We ran HSE06 on stannite Cu2ZnSiTe4 (I-42m, no. 121) and found that its calculated bandgap is 1.04 eV. In experiments on it, the band gap is 1.47 eV (stannite, 300 K, direct). We ran LAK on demicheleite-(Br) (BiSBr) (at the r2SCAN+rVV10 geometry) and found that its calculated bandgap is 2.59 eV. In experiments on it, the optical gap is 1.96 eV (optical absorption). When Mg3Al2P4 (C2/c, no. 15) is calculated with r²SCAN, the calculated bandgap is 1.67 eV. When Hf4ZrTiN2 (C2/m, no. 12) is calculated with PBEsol, the calculated bandgap is 0.00 eV. When Pb3Cl2Br4 (P-3m1) (on the lattice of Sn3Cl2Br4) is calculated with HSE06, the calculated bandgap is 3.51 eV. We ran TASK on Zn2GeO4 (R-3, no. 148) (r2SCAN-optimized structure) and found that its calculated bandgap is 3.89 eV. As measured, Zn2GeO4 (R-3) has a band gap of 4.9 eV (300 K). When SrNi2 (C2/m, no. 12) is calculated with r²SCAN, the calculated bandgap is 0.00 eV. When vacancy-ordered double perovskite Rb2ZrCl6 (Fm-3m) is calculated with HSE06, the calculated bandgap is 4.84 eV. We ran HSE06 on BaAu2SnSe4 (C2221, no. 20) and found that its calculated bandgap is 1.37 eV. We ran PBEsol on the (11-20) surface of Ag2Cu4Al (R3m) (6.8 Å film) and found that its calculated bandgap is 0.00 eV. We ran r²SCAN on A15 Ta3Si (Pm-3n) and found that its calculated bandgap is 0.00 eV. When it is measured, the band gap is 0 eV (A15, a metal, no gap). We ran r2SCAN0 on HgZnTe2 (I-42d, no. 122) and found that its calculated bandgap is 1.85 eV. We ran DD-RSH-CAM on C3H9ClSi (P21/m, no. 11) (external pressure of 0.5 GPa) and found that its calculated bandgap is 9.77 eV. We ran r²SCAN on Hf6MnSn2 (P-62m, no. 189) and found that its calculated bandgap is 0.00 eV. We ran HSE06 on Ni2InSe2S (Cc, no. 9) and found that its calculated bandgap is 0.58 eV. When CoSbS4 (C2/m, no. 12) (in the CoAsS4 lattice) is calculated with HSE06, the calculated bandgap is 0.94 eV. When Bi2MnRhO8 (Cmmm) is calculated with HSE06, the calculated bandgap is 0.00 eV. We ran HSE06+D3 on Al2GeTe (I-42d, no. 122) and found that its calculated bandgap is 1.56 eV. When NiSnSeS2 (C2/m, no. 12) is calculated with r2SCAN+rVV10, the calculated bandgap is 0.75 eV. We ran N12 on CsRb2BiF6 (R3) and found that its calculated bandgap is 5.26 eV. We ran HSE06 on Ba4SrAu2S8 (I4/mmm, no. 139) and found that its calculated bandgap is 0.72 eV. When InScN2 (I-42d) is calculated with HSE06, the calculated bandgap is 2.93 eV. When CaYO2(O2) (Cm, no. 8) is calculated with HSE06, the calculated bandgap is 2.04 eV. We ran HSE06+D3(BJ) on PtS2 (P-3m1, no. 164) (in the NiS2 lattice) and found that its calculated bandgap is 0.45 eV. Measurements on unstrained PtS2 (phase not stated) find a band gap of 1.03 eV (indirect). We ran DD-RSH-CAM on B3 BeS (-1% (111) biaxial strain) and found that its calculated bandgap is 4.54 eV. Experimentally, unstrained BeS (F-43m) has a band gap of 5.5 eV. When Sr3Sc2Ge3O12 (Ia-3d) is calculated with HSE06, the calculated bandgap is 5.24 eV. We ran HSE06+D3 on Al4GeSb2Te (I-42m, no. 121) and found that its calculated bandgap is 1.55 eV. When 1T-SnSe2 (P-3m1, no. 164) (uniaxial [11-20] strain of +3%) is calculated with r2SCAN+rVV10, the calculated bandgap is 0.61 eV. In experiments on SnSe2 (P-3m1), the band gap is 1.03 eV (n-type). We ran r2SCAN+U on NaIn2MoF8 (C2/m, no. 12) and found that its calculated bandgap is 3.20 eV. When In2O3 (Pbcn, no. 60) (+4.5% biaxial strain in (001), no Poisson relaxation) is calculated with HSE06, the calculated bandgap is 1.82 eV. Measurements on unstrained In2O3 (cubic bixbyite, Ia-3) find a band gap of 2.9 eV (indirect). When C12H19O4P (P21) is calculated with r2SCAN+rVV10, the calculated bandgap is 4.73 eV. We ran HSE06 on AuPuI6 (P-1, no. 2) and found that its calculated bandgap is 1.13 eV.